First-principles data

Task: estimate the r²SCAN result for V6RhAl intermetallic (space group Pm-3).
Answer: ε2 at 0.5 eV excluding the intraband (Drude) term 106, ε2 at 0.75 eV excluding the intraband (Drude) term 62, ε2 at 1 eV excluding the intraband (Drude) term 67, ε2 at 1.25 eV excluding the intraband (Drude) term 70, ε2 at 1.5 eV excluding the intraband (Drude) term 47 and ε2 at 2 eV excluding the intraband (Drude) term 33

Task: estimate the r²SCAN result for La2PdSn2 intermetallic (space group C2/m).
Answer: ε2 at 3 eV excluding the intraband (Drude) term 11 and ε2 at 5 eV excluding the intraband (Drude) term 8.2

Task: estimate the r²SCAN result for ScHfNi2Ga4 intermetallic (space group Amm2).
Answer: ε2 at 0.5 eV excluding the intraband (Drude) term 22, ε2 at 0.75 eV excluding the intraband (Drude) term 21, ε2 at 1 eV excluding the intraband (Drude) term 25, ε2 at 1.25 eV excluding the intraband (Drude) term 33, ε2 at 1.5 eV excluding the intraband (Drude) term 31 and ε2 at 2 eV excluding the intraband (Drude) term 21

Q: What does r²SCAN give for barium strontium boride (Ba2SrB18) (space group P4/mmm)?
A: The ε2 at 3 eV excluding the intraband (Drude) term is 5.7 and the ε2 at 5 eV excluding the intraband (Drude) term is 7.4.

Task: estimate the r²SCAN result for BaAu4In2Al intermetallic (space group R-3m).
Answer: ε2 at 3 eV excluding the intraband (Drude) term 9.6 and ε2 at 5 eV excluding the intraband (Drude) term 3.4

Task: estimate the r²SCAN result for SrMgAg2Ga intermetallic (space group Imm2).
Answer: ε2 at 3 eV excluding the intraband (Drude) term 4.9 and ε2 at 5 eV excluding the intraband (Drude) term 4.0

Task: estimate the r²SCAN result for Nb2ZnAl3 intermetallic (space group P63/mmc).
Answer: ε2 at 0.5 eV excluding the intraband (Drude) term 62, ε2 at 0.75 eV excluding the intraband (Drude) term 42, ε2 at 1 eV excluding the intraband (Drude) term 24, ε2 at 1.25 eV excluding the intraband (Drude) term 22, ε2 at 1.5 eV excluding the intraband (Drude) term 23 and ε2 at 2 eV excluding the intraband (Drude) term 22

Task: estimate the r²SCAN result for scandium gallium oxide (Sc3GaO) (space group P63/mmc).
Answer: ε2 at 0.5 eV excluding the intraband (Drude) term 28, ε2 at 0.75 eV excluding the intraband (Drude) term 24, ε2 at 1 eV excluding the intraband (Drude) term 24, ε2 at 1.25 eV excluding the intraband (Drude) term 24, ε2 at 1.5 eV excluding the intraband (Drude) term 20 and ε2 at 2 eV excluding the intraband (Drude) term 12

Task: estimate the r²SCAN result for yttrium rhodium gallium germanide (Y2Rh4Ga3Ge) (space group P-4m2).
Answer: ε2 at 0.5 eV excluding the intraband (Drude) term 68, ε2 at 0.75 eV excluding the intraband (Drude) term 42, ε2 at 1 eV excluding the intraband (Drude) term 43, ε2 at 1.25 eV excluding the intraband (Drude) term 31, ε2 at 1.5 eV excluding the intraband (Drude) term 22 and ε2 at 2 eV excluding the intraband (Drude) term 15

Q: What does r²SCAN give for La3Ni2Ga3 (space group C2/m)?
A: The ε2 at 3 eV excluding the intraband (Drude) term is 12 and the ε2 at 5 eV excluding the intraband (Drude) term is 6.9.

Task: estimate the r²SCAN result for ScIrIn2 (space group Cmcm).
Answer: ε2 at 3 eV excluding the intraband (Drude) term 18 and ε2 at 5 eV excluding the intraband (Drude) term 8.0

Q: What does r²SCAN give for titanium aluminum silicide (TiAlSi) (space group Cmcm)?
A: The ε2 at 3 eV excluding the intraband (Drude) term is 17 and the ε2 at 5 eV excluding the intraband (Drude) term is 18.

Task: estimate the r2SCAN+rVV10 result for PdSbSe3 (space group P21/m).
Answer: ε2 at 3 eV excluding the intraband (Drude) term 13 and ε2 at 5 eV excluding the intraband (Drude) term 6.5

Q: What does r²SCAN give for Sc6PtP2S3 (space group C2/m)?
A: The ε2 at 0.5 eV excluding the intraband (Drude) term is 53, the ε2 at 0.75 eV excluding the intraband (Drude) term is 37, the ε2 at 1 eV excluding the intraband (Drude) term is 19, the ε2 at 1.25 eV excluding the intraband (Drude) term is 14, the ε2 at 1.5 eV excluding the intraband (Drude) term is 9.3 and the ε2 at 2 eV excluding the intraband (Drude) term is 6.3.

Q: What does r²SCAN give for YAuIn (space group P63/mmc)?
A: The ε2 at 3 eV excluding the intraband (Drude) term is 9.0 and the ε2 at 5 eV excluding the intraband (Drude) term is 6.1.

Task: estimate the r²SCAN result for Ca2Ag3InSn4 intermetallic (space group P-4m2).
Answer: ε2 at 3 eV excluding the intraband (Drude) term 17 and ε2 at 5 eV excluding the intraband (Drude) term 4.3